First-principles data

Calculations on Ba3Zn8Ga3 intermetallic in #12 with r²SCAN yield a reflection dip wavelength λ_dip of 630 nm and a reflectivity at the dip of 56 %.
With r²SCAN, we obtain for Sr10Si10O in #71 a reflection dip wavelength λ_dip of 500 nm and a reflectivity at the dip of 31 %.
Calculations on Ba3LaAl8 in R3m with r²SCAN yield a reflection dip wavelength λ_dip of 570 nm and a reflectivity at the dip of 56 %.
Calculations on manganese palladium sulfide (Mn2PdS4) in #227 with r²SCAN yield a reflection dip wavelength λ_dip of 540 nm and a reflectivity at the dip of 33 %.